With PBE, we obtain for PbSi5Ge6 (P3m1) a unit cell volume of 282.7 Å³ and a number of atoms in the cell of 12. Calculations on In2 Pb1 Rb2 Sn1 (No. 99) with r²SCAN yield a volume of the conventional unit cell (6 atoms) of 219.7 Å³ and a volume per atom of 36.61 Å³. With PBEsol, we obtain for CdIn2Te4 (I4/m) a volume of the unit cell of 476.3 Å³, a number of formula units Z of 2 and a volume per atom of 34.02 Å³. Calculations on As1 In3 P2 (No. 9) with MACE-MPA-0+D3(BJ) (machine-learned potential) yield a volume of the conventional unit cell (24 atoms) of 641.9 Å³ and a volume per atom of 26.75 Å³.